Task: estimate the r2SCAN+rVV10 with HSE06 band edges result for a hexagonal titanium (10-10)/hexagonal magnesium telluride (10-10) Schottky contact (remark: this method failed a lab check: a barrier's change between two metals on one substrate).
Answer: Φ_Bn 0.814 eV and Φ_Bp 2.30 eV

Q: What does r2SCAN+rVV10 with HSE06 band edges give for a cubic thorium (111)/hexagonal aluminum nitride (0001)A Schottky contact (remark: this method failed a lab check: a barrier's change between two metals on one substrate)?
A: The Φ_Bn is 2.61 eV and the Φ_Bp is 3.04 eV.

Task: estimate the r2SCAN+rVV10 with HSE06 band edges result for a hexagonal yttrium disilicide (10-10)/cubic Li2AgSb (110) Schottky contact (remark: this method failed a lab check: a barrier's change between two metals on one substrate).
Answer: Φ_Bn 0.812 eV and Φ_Bp -0.147 eV

Task: estimate the r2SCAN with HSE06 band edges result for MoSi2 on 3C-SiC(001) (remark: this method failed its lab check).
Answer: Φ_Bn 0.48 eV and Φ_Bp 1.74 eV
Experimentally, MoSi2 on SiC (6H) has a Schottky barrier for electrons of 1 eV ((0001) face, n-type, Si-face, as-deposited sputtered contact).

Task: estimate the r2SCAN+rVV10 with HSE06 band edges result for a cubic ZrW2 (110)/rhombohedral germanium telluride (11-20) Schottky contact (remark: this method failed a lab check: a barrier's change between two metals on one substrate).
Answer: Φ_Bn 0.51 eV

Task: estimate the r2SCAN+rVV10 with HSE06 band edges result for P63/mmc V2AlC(0001) on R-3 MnTiO3(0001) (remark: this method failed a lab check: a barrier's change between two metals on one substrate).
Answer: Φ_Bn 0.55 eV and Φ_Bp 2.81 eV

Task: estimate the r2SCAN with HSE06 band edges result for a film of diplatinum silicide on germanium (110).
Answer: Φ_Bn 0.61 eV and Φ_Bp 0.04 eV

Q: What does r2SCAN+rVV10 with HSE06 band edges give for a cubic palladium (111)/indium monoselenide (0001) [P-6m2] Schottky contact (remark: this method failed a lab check: a barrier's change between two metals on one substrate)?
A: The Φ_Bn is 0.186 eV and the Φ_Bp is 0.916 eV.

Task: estimate the r2SCAN with HSE06 band edges result for a film of titanium digermanide on H-terminated diamond (111) (remark: this method failed its lab check).
Answer: Φ_Bn 4.74 eV and Φ_Bp 0.55 eV

Task: estimate the r2SCAN+rVV10 with HSE06 band edges result for a tetragonal copper dialuminide (101)/cubic scandium nitride (100) Schottky contact (remark: this method failed a lab check: a barrier's change between two metals on one substrate).
Answer: Φ_Bn -0.20 eV and Φ_Bp 1.12 eV

Q: What does r2SCAN with HSE06 band edges give for a film of Ti3Cu4 on gallium phosphide (001) (remark: this method failed its lab check)?
A: The Φ_Bn is 1.10 eV and the Φ_Bp is 1.14 eV.

Q: What does r2SCAN+rVV10 with HSE06 band edges give for a rhombohedral PdCoO2 (0001)/tetragonal manganese(II) fluoride (101) Schottky contact (remark: this method failed a lab check: a barrier's change between two metals on one substrate)?
A: The Φ_Bn is 2.37 eV and the Φ_Bp is 2.45 eV.

Task: estimate the r2SCAN with HSE06 band edges result for a film of TiIr on β-Ga2O3 (010) (remark: this method failed its lab check).
Answer: Φ_Bn 0.31 eV and Φ_Bp 3.88 eV